First-principles data

## SnS2 monolayer contacted by NiSi2(111)
r²SCAN+rVV10 results
ideal work of separation (unrelaxed): 0.545 J/m^2
out-of-plane spacing between the 2D layer and the electrode: 2.49 Å
contact work function: 4.73 eV

## monolayer antimonene on As(01-12)
r²SCAN+rVV10 results
ideal work of separation (unrelaxed): 0.342 J/m^2
out-of-plane spacing between the 2D layer and the electrode: 3.31 Å
contact work function: 4.55 eV
vacuum level (VL) shift due to the added sheet: -0.307 eV

## monolayer ZrS3 on TaN(110)
r²SCAN+rVV10 results
remark: the sheet didn't stay whole
ideal work of separation (unrelaxed): 7.007 J/m^2
out-of-plane spacing between the 2D layer and the electrode: 2.448 Å
contact work function: 4.342 eV
vacuum level (VL) shift due to the added sheet: 0.196 eV

## MoSSe monolayer (S side down) contacted by NiSi2(111)
r²SCAN+rVV10 results
ideal work of separation (unrelaxed): 0.387 J/m^2
out-of-plane spacing between the 2D layer and the electrode: 3.01 Å
contact work function: 4.56 eV
vacuum level (VL) shift due to the added sheet: -0.539 eV